DFT results

formula & symmetry & functional & result \\
\hline
La2NiIn10 & I4/mmm & r2SCAN & maximum ρλ over the transport axes 102 ×10⁻¹⁶ Ω m² \\
Ca5LaMg4 & P4/mmm & r2SCAN & shear modulus of elasticity 15.2 GPa; Young's modulus of elasticity 37.7 GPa; Poisson's ratio 0.24; theoretical density 2.17 g/cm3; bulk modulus −V(∂P/∂V) 24.5 GPa; universal elastic anisotropy index 1.9 \\
FeLaBaO$_{4}$ & I4mm & r2SCAN+U & hull distance 33 meV per atom; theoretical density 6.50 g/cm3 \\
Zn$_{3}$MnTe$_{4}$ & P$\bar{4}$2m & r2SCAN+rVV10 & CBM effective mass 0.17 m_0 \\